| Compound | Space group | Method | Result |
|---|---|---|---|
| AlInO₃ | R3c | RPBE+D3 | unit-cell volume (hexagonal axes, Z = 6) 317.0 Å³ |
| GaIn₂Ir₃Hf₃Mg₃ | Imm2 | r2SCAN meta-GGA | unit-cell volume (Z = 2) 412.6 Å³ |